First-principles data

Within GW (G₀W₀@r2SCAN+U), Sr2Ti6O13 in #12 is found to have a quasiparticle weight at valence top of 0.63 and a quasiparticle weight at conduction bottom of 0.68.

In2GaBP4 in I-42m was studied in DFT (r2SCAN), where its formation energy equals -0.3 eV/atom.